{"compound": "trigonal Ge2Sb2Se5", "space_group": "P-3m1", "method": "optB86b-vdW", "ρ [g cm⁻³]": 5.78, "formation energy with respect to competing phases [meV per atom]": 3}
{"compound": "triclinic Na6Si2O7", "space_group": "P1", "method": "DFT-r2SCAN", "ρ [g cm⁻³]": 2.66, "formation energy with respect to competing phases [meV per atom]": 36}
{"compound": "monoclinic YZr2S4", "space_group": "C2/m", "method": "DFT-r2SCAN", "volume per atom [Å³/atom]": 21}
{"compound": "cassiterite (SnO2)", "method": "DFT-PBEsol", "theoretical band gap [eV]": 0.9, "measured": "band gap = 3.6 eV (n-type)"}